{"formula": "RhPtYLa", "sg": "Amm2, #38", "xc": "r²SCAN+SOC", "E_form [eV/atom]": -1.04}
{"formula": "Pt5Ni", "sg": "P-62m, #189", "xc": "DFT-r2SCAN", "E_form [eV/atom]": 0.02}